| compound | symmetry | method | result |
|---|---|---|---|
| Ta6Nb3Zn | P2_1/m | DFT-r2SCAN | mean Bader basin volume (Ta) 18.3 Å³; mean Bader basin volume (Nb) 16.8 Å³; mean Bader basin volume (Zn) 16.1 Å³ |
| Bi2Mo3O10(TeO3)2 | C2/c | DFT-r2SCAN | mean Bader basin volume (Bi) 17.0 Å³; mean Bader basin volume (Mo) 9.0 Å³; mean Bader basin volume (Te) 19.0 Å³; mean Bader basin volume (O) 13.8 Å³ |
| U3Cu4Ge4 | Immm | DFT-r2SCAN | mean Bader basin volume (U) 21.4 Å³; mean Bader basin volume (Cu) 13.9 Å³; mean Bader basin volume (Ge) 19.8 Å³ |
| SrInSi | P6_3/mmc | DFT-r2SCAN | mean Bader basin volume (Sr) 20.8 Å³; mean Bader basin volume (In) 29.7 Å³; mean Bader basin volume (Si) 32.3 Å³ |
| Ba2SnS3F2 | Pnma | DFT-r2SCAN | mean Bader basin volume (Ba) 24.7 Å³; mean Bader basin volume (Sn) 18.1 Å³; mean Bader basin volume (S) 31.8 Å³; mean Bader basin volume (F) 14.8 Å³ |
| Zr3Rh4P4 | Immm | DFT-r2SCAN | mean Bader basin volume (Zr) 13.2 Å³; mean Bader basin volume (Rh) 15.7 Å³; mean Bader basin volume (P) 16.1 Å³ |
| Y2RuSn | P4/mmm | DFT-r2SCAN | mean Bader basin volume (Y) 16.1 Å³; mean Bader basin volume (Ru) 27.0 Å³; mean Bader basin volume (Sn) 34.2 Å³ |
| MgMnSe2 | R3m | r2SCAN+rVV10 | mean Bader basin volume (Mg) 6.7 Å³; mean Bader basin volume (Mn) 15.4 Å³; mean Bader basin volume (Se) 39.7 Å³ |